r2SCAN meta-GGA gives Na2Pb(SeO4)2 (R-3m) an E_f of -1.26 eV per atom.
HSE06 hybrid DFT predicts that Li2LaBiSe4 (P2/m, #10) has a computed band gap of 1.95 eV.
HSE06 hybrid DFT gives SrMn6As4 (P-6m2, #187) a computed minimum vertical gap between the valence and conduction bands of 0.54 eV.
DFT (PBEsol) predicts that ordered Ge0.25Si0.75 (P-4m2, #115) (at 6 GPa) has a change in cell volume of -5.810 %.